Ni on the Ga site (Ni_Ga) in AgGaTeSe in Cc, no. 9 was studied in r2SCAN+rVV10 with HSE06 band edges, where its transition level above valence band (0/-1) equals 0.48 eV and its transition level below conduction band (0/-1) equals 0.81 eV.
Br on the Se site (Br_Se) in DyPSe3S in P-1, no. 2 (2i site at (0.43, 0.26, 0.38)) was studied in HSE (remark: 4f levels left out), where its transition level above valence band (+1/0) equals 1.30 eV, its transition level below conduction band (+1/0) equals 0.83 eV, its transition level above valence band (0/-1) equals 1.35 eV and its transition level below conduction band (0/-1) equals 0.77 eV.
Within HSE, a Fr interstitial (Fr_i) in FrSc(SeO4)2 in P-3, no. 147 is found to have a transition level above valence band (+1/-1) of 4.52 eV and a transition level below conduction band (+1/-1) of 1.70 eV.
Within r2SCAN with HSE06 band edges, the Os vacancy (V_Os) in LiMg4Os2H13 in P6_3/mmc, no. 194 (remark: further charges may be stable) is found to have a transition level above valence band (+2/0) of 2.48 eV, a transition level below conduction band (+2/0) of 2.11 eV, a transition level above valence band (0/-2) of 3.35 eV and a transition level below conduction band (0/-2) of 1.23 eV.
N on the O site (N_O) in burpalite (Na2CaZrSi2O7F2) (at (0.13, 0.65, 0.84) on a 4e lattice site) was studied in HSE, where its transition level above valence band (+1/0) equals 1.21 eV, its transition level below conduction band (+1/0) equals 5.53 eV, its transition level above valence band (0/-1) equals 2.41 eV and its transition level below conduction band (0/-1) equals 4.32 eV.
Within r2SCAN with HSE06 band edges, the N vacancy (V_N) in orthorhombic zinc germanium dinitride in Pna2_1, no. 33 (site 4a: 0.1 0.14 0.39) (remark: further charges may be stable) is found to have a transition level above valence band (+3/+1) of 0.20 eV, a transition level below conduction band (+3/+1) of 3.05 eV, a transition level above valence band (+1/0) of 2.63 eV, a transition level below conduction band (+1/0) of 0.62 eV, a transition level above valence band (0/-1) of 3.07 eV and a transition level below conduction band (0/-1) of 0.18 eV.
Within r2SCAN with HSE06 band edges, Zr on the Lu site (Zr_Lu) in RbLuO2 in R-3m, no. 166 (remark: further charges may be stable) is found to have a transition level above valence band (+1/0) of 4.38 eV and a transition level below conduction band (+1/0) of 0.63 eV.
Al on the Zr site (Al_Zr) in ordered Hf0.5Zr0.5O2 in Cmmm, no. 65 was studied in r2SCAN with HSE06 band edges, where its transition level above valence band (0/-1) equals 0.99 eV and its transition level below conduction band (0/-1) equals 4.30 eV.
A S-on-Zn antisite (S_Zn) in Zn3SeS2 in Cc, no. 9 (site 4a: 0.02 0.41 0.01) was studied in HSE, where its transition level above valence band (+2/+1) equals 0.05 eV, its transition level below conduction band (+2/+1) equals 2.93 eV, its transition level above valence band (+1/0) equals 0.60 eV, its transition level below conduction band (+1/0) equals 2.39 eV, its transition level above valence band (0/-1) equals 1.82 eV and its transition level below conduction band (0/-1) equals 1.16 eV.
Within r2SCAN with HSE06 band edges, a Rb interstitial (Rb_i) in Rb2PdF6 in Fm-3m, no. 225 (remark: further charges may be stable) is found to have a transition level above valence band (+1/0) of 2.48 eV and a transition level below conduction band (+1/0) of 2.13 eV.
W on the Hf site (W_Hf) in hafnium(IV) oxide in Pca2_1, no. 29 was studied in HSE (remark: some electrons of W_Hf(-4) may be the host's own; some electrons of W_Hf(-6) may be the host's own; W_Hf(-6) may not be converged; the host may rearrange around W_Hf(-6)), where its transition level above valence band (-4/-6) equals 5.81 eV and its transition level below conduction band (-4/-6) equals 0.28 eV.
Within r2SCAN+rVV10 with HSE06 band edges, As on Te's site in α-GeTe in R3m is found to have a transition level above valence band (0/-1) of 0.00 eV and a transition level below conduction band (0/-1) of 0.72 eV.
Within HSE, vanadium on the Li site in Li4SrP2 in R-3m, no. 166 (6c lattice site at (0, 0, 0.14) in reduced coordinates) is found to have a transition level above valence band (+2/+1) of 0.43 eV, a transition level below conduction band (+2/+1) of 1.22 eV, a transition level above valence band (+1/0) of 1.28 eV, a transition level below conduction band (+1/0) of 0.37 eV, a transition level above valence band (0/-1) of 1.62 eV and a transition level below conduction band (0/-1) of 0.03 eV.
Within r2SCAN+rVV10 with HSE06 band edges, the Mo vacancy (V_Mo) in ordered W0.5Mo0.5Se2 in Cmm2, no. 35 (remark: further charges may be stable) is found to have a transition level above valence band (0/-1) of 0.50 eV, a transition level below conduction band (0/-1) of 1.00 eV, a transition level above valence band (-1/-2) of 0.94 eV, a transition level below conduction band (-1/-2) of 0.56 eV, a transition level above valence band (-2/-3) of 1.37 eV and a transition level below conduction band (-2/-3) of 0.13 eV.
Within DD-RSH-CAM, the N vacancy (Vac_N) in Mg2VN3 in Cmc2_1, no. 36 (8b site (0.15, 0.18, 0.58)) (remark: further charges may be stable) is found to have a transition level above valence band (+2/+1) of 1.43 eV, a transition level below conduction band (+2/+1) of 2.32 eV, a transition level above valence band (+1/0) of 1.96 eV and a transition level below conduction band (+1/0) of 1.79 eV.
F on the O site (F_O) in delafossite YCuO2 in R-3m, no. 166 was studied in r2SCAN with HSE06 band edges (remark: further charges may be stable), where its transition level above valence band (+1/0) equals 2.49 eV, its transition level below conduction band (+1/0) equals 1.42 eV, its transition level above valence band (0/-1) equals 2.73 eV and its transition level below conduction band (0/-1) equals 1.19 eV.
Within r2SCAN+rVV10 with HSE06 band edges, Te on Bi's site in Bi6TeO12 in R-3 is found to have a transition level above valence band (+1/-1) of 2.16 eV and a transition level below conduction band (+1/-1) of 1.37 eV.
The Rb vacancy (V_Rb) in Rb2Mg5As4 in Cmcm, no. 63 was studied in HSE (remark: further charges may be stable), where its transition level above valence band (0/-1) equals 0.06 eV and its transition level below conduction band (0/-1) equals 2.04 eV.
Interstitial H in Ba4MgSi2N6 in Fddd was studied in r2SCAN with HSE06 band edges, where its transition level above valence band (+1/-1) equals 1.46 eV and its transition level below conduction band (+1/-1) equals 1.09 eV.
Within DD-RSH-CAM, K on Cd's site in K3Cd2SbO6 in C2/m (remark: further charges may be stable) is found to have a transition level above valence band (0/-1) of 1.67 eV and a transition level below conduction band (0/-1) of 3.24 eV.
The O vacancy paired with H in an interstitial position (V_O–H_i) in zircon-type ZrSiO4 was studied in PBE0, where its transition level above valence band (-1/-2) equals 5.96 eV and its transition level above valence band (-2/-3) equals 6.56 eV.
Within r2SCAN with HSE06 band edges, a Si-on-Ga antisite (Si_Ga) in MgGa2SiN4 in I-42m, no. 121 is found to have a transition level above valence band (+1/0) of 4.15 eV and a transition level below conduction band (+1/0) of 0.05 eV.
Within HSE, Ge on the Al site (Ge_Al) in aluminium trifluoride in P4/nmm, no. 129 (2c lattice site at (0.25, 0.25, 0.09) in reduced coordinates) is found to have a transition level above valence band (+1/-1) of 5.77 eV and a transition level below conduction band (+1/-1) of 4.26 eV.
Within HSE, the O vacancy (V_O) in potassium tellurate(IV) in P-3, no. 147 is found to have a transition level above valence band (+2/+1) of 1.89 eV, a transition level below conduction band (+2/+1) of 2.87 eV, a transition level above valence band (+1/0) of 1.94 eV, a transition level below conduction band (+1/0) of 2.82 eV, a transition level above valence band (0/-1) of 4.60 eV and a transition level below conduction band (0/-1) of 0.15 eV.